First-principles data

formula  space group  theory  result
Ag2Al7Ga2S16Y  C2  HSE06  theoretical smallest direct gap 2.93 eV; theoretical band-gap energy (incl. SOC) 2.92 eV; calculated density 3.01 g/cm3; ΔE vs. competing phases 76 meV per atom
Zr2Pd4GaAl  P-3m1  r2SCAN  4p orbital population per Ga atom (occupied states) 2.4; mean energy of the filled gallium 4p states measured from the Fermi level -2.98 eV; 3p orbital population per Al atom (occupied states) 2.3; mean energy of the filled aluminum 3p states measured from the Fermi level -2.91 eV